Computed values

DFT-r2SCAN run on AgNiSn [P4/nmm] finished: resistivity times mean free path, ρλ (along c) = 13.77 10⁻¹⁶ Ω m²
DFT-r2SCAN run on SrMgZn4 [P6/mmm] finished: resistivity times mean free path, ρλ (along c) = 62.50 10⁻¹⁶ Ω m²
DFT-r2SCAN run on RhAlCu4 [P4/mmm] finished: resistivity times mean free path, ρλ (along c) = 12.68 10⁻¹⁶ Ω m²
DFT-r2SCAN run on RhAu2Zn3 [P4/mmm], on the lattice of RhNi2Zn3 finished: resistivity times mean free path, ρλ (along c) = 9.930 10⁻¹⁶ Ω m²
DFT-r2SCAN run on scandium titanium nitride ScTi2N3 [P-3m1] finished: resistivity times mean free path, ρλ (along c) = 19.83 10⁻¹⁶ Ω m²
DFT-PBEsol run on Nb-Ag-Ga compound NbAgGa2 [P4/mmm] finished: resistivity times mean free path, ρλ (along c) = 14.84 10⁻¹⁶ Ω m²
DFT-r2SCAN run on WNbMoAl [P4mm], on the lattice of TiNbMoAl finished: resistivity times mean free path, ρλ (along c) = 11.85 10⁻¹⁶ Ω m²